Simulation summary

Task: estimate the rigid-ion Morse (force field) result for MgZn5O6 (P-4m2).
Answer: unit cell volume 140.8 Å³, number of atoms in the cell 12 and volume per atom 11.73 Å³

Task: estimate the DFT-r2SCAN result for ZnCdNbN$_{3}$ (Cm).
Answer: unit cell volume (Z = 8) 671.2 Å³

Q: What does DFT-r2SCAN give for wurtzite MgSe (P6$_{3}$mc)?
A: The unit cell volume (4 atoms) is 105.2 Å³.

Task: estimate the DFT-r2SCAN result for CaReO$_{3}$ (R-3c).
Answer: unit cell volume (hexagonal axes, 30 atoms) 353.4 Å³